First-principles data

- Hf₃Si₃N₈ (#166): DFT (PBEsol) unit-cell volume (hexagonal axes) 450.4 Å³, number of formula units Z 3, volume per atom 10.72 Å³
- α-cristobalite SiO₂: SevenNet-0 (machine-learned potential) unit-cell volume (Z = 4) 184.4 Å³, volume per atom 15.36 Å³
- LiSbSe₂ (#141): DFT (PBEsol) unit-cell volume (16 atoms) 358.2 Å³, volume per atom 22.39 Å³
- KYHf₃CN₄ (#186): DFT (r2SCAN) unit-cell volume 275.4 Å³, number of formula units Z 2
- Ni₄BGe (#123): DFT (r2SCAN) unit-cell volume (6 atoms) 67.28 Å³, volume per atom 11.21 Å³
- SiGe3 (I-42d): PET-OMAD-S (machine-learned potential) unit-cell volume 351.4 Å³, number of formula units Z 4
- TiMo₂ (#227): LAK unit-cell volume 419.9 Å³, number of atoms in the cell 24
- Mg2PbZnSe4 (I-42m): hybrid DFT (HSE06) unit-cell volume 453.9 Å³, number of formula units Z 2, volume per atom 28.37 Å³